First-principles data

PtRuLa3 [#62] was studied in r²SCAN, where its volume of the unit cell (20 atoms) equals 538.2 Å³. Within r²SCAN+D3(BJ), Sb3GaS4Te2 [#8] is found to have a volume of the unit cell (Z = 2) of 521.8 Å³.